Simulation summary

| Formula | Symmetry | Functional | Result |
|---|---|---|---|
| CdNbSb2 | P3m1, no. 156 | GGA-PBE | unit-cell volume (Z = 1) 112.8 Å³ |
| Ca2CdZnO4 | P4/mmm, no. 123 | optB88-vdW | unit-cell volume 103.6 Å³; number of formula units Z 1 |
| Ni7Sb | Fm-3m, no. 225 | r2SCAN meta-GGA | unit-cell volume 371.6 Å³; number of formula units Z 4 |
| Mg3MoN3 | Cmcm, no. 63 | r²SCAN-L | unit-cell volume 320.4 Å³; number of formula units Z 4; volume per atom 11.44 Å³ |
| indium monosulfide | R3m, no. 160 | PBE+D3(BJ) | unit-cell volume (hexagonal axes, 12 atoms) 314.2 Å³ |
| zirconium monotelluride | P-6m2, no. 187 | SCAN | unit-cell volume 47.91 Å³; number of formula units Z 1 |
| Mn16GeC4 | C2/m | r2SCAN meta-GGA | unit-cell volume 485.9 Å³; number of formula units Z 2; volume per atom 11.57 Å³ |
| Au2SnBi | P-6m2, no. 187 | r2SCAN meta-GGA | unit-cell volume 98.00 Å³; number of atoms in the cell 4 |
| V5Ge3 | I4/mcm | DFT-LDA | unit-cell volume (Z = 4) 416.6 Å³; volume per atom 13.02 Å³ |
| LaAgAsF | P4/nmm, no. 129 | r2SCAN meta-GGA | unit-cell volume (Z = 2) 153.5 Å³ |
| Sc4InB2S | P-6m2, no. 187 | r2SCAN meta-GGA | unit-cell volume 145.8 Å³; number of formula units Z 1 |
| SrW2O6 | C2/m, no. 12 | HSE06 hybrid DFT | unit-cell volume (Z = 2) 251.7 Å³ |
| Mg3W3Si4O10S6F2 | P1, no. 1 | r²SCAN+rVV10 | unit-cell volume (28 atoms) 388.1 Å³ |
| Ga2Al4PAs5 | Cm, no. 8 | PW91 | unit-cell volume 561.3 Å³; number of atoms in the cell 24; volume per atom 23.39 Å³ |
| GeSbAsSe5 | C2/m, no. 12 | r²SCAN+rVV10 | unit-cell volume (Z = 4) 864.3 Å³ |
| HfZrTiN3 | C2, no. 5 | MACE-MPA-0 (machine-learned potential) | unit-cell volume (Z = 2) 135.3 Å³; volume per atom 11.27 Å³ |